compound; theory; shortest nearest-neighbour distance across the interface [Å]; interface dipole (ID) [eV]
tetragonal Zr₂Ni(101) on rhombohedral LiNbO₃(112̄0); r2SCAN+rVV10; 2.02; -1.11